DFT results

Q: What does DFT (r2SCAN) give for CaLa2ZrO6 (space group R-3, no. 148)?
A: The cell volume (hexagonal axes) is 446.1 Å³ and the number of atoms in the cell is 30.

Q: What does DFT (r2SCAN) give for Ba2NiN2 (space group Fmmm, no. 69)?
A: The conventional cell volume is 429.7 Å³ and the number of atoms in the cell is 20.

Task: estimate the DFT (PBEsol) result for Pb3Si3N8 (space group P-6, no. 174).
Answer: volume of the conventional unit cell (14 atoms) 192.1 Å³

Q: What does PBE+D3(BJ) give for RbAgBrI (space group R3m, no. 160)?
A: The unit-cell volume (hexagonal axes, Z = 3) is 407.8 Å³ and the volume per atom is 33.98 Å³.